[HSE06 with spin-orbit coupling] Rb2TlGaTe4 (I-42m, #121): difference between the direct and fundamental band gaps (HSE06+SOC) = 0.56 eV, SOC-induced band gap narrowing (HSE06) = 0.25 eV
[HSE06 with spin-orbit coupling] CsAuSb (C2/m, #12): difference between the direct and fundamental band gaps (HSE06+SOC) = 0.00 eV, SOC-induced band gap narrowing (HSE06) = 0.04 eV
[HSE06 with spin-orbit coupling] LuAgS2 (I41md, #109): difference between the direct and fundamental band gaps (HSE06+SOC) = 1.30 eV, SOC-induced band gap narrowing (HSE06) = 0.01 eV